Compound & Space group & Method & Remark & ε$_{inf}$ & Lattice contribution to the static dielectric constant & Refractive index (RI) & Birefringence Δn & sub-bandgap reflectance & Electronic polarizability [Å³ per formula unit] \\
\hline
tetragonal protactinium(IV) bromide & I4$_{1}$/amd & r2SCAN+rVV10 and HSE06 & has imaginary modes & 4.39 & 7.80 & 2.10 & 0.152 & 0.125 & 19.8 \\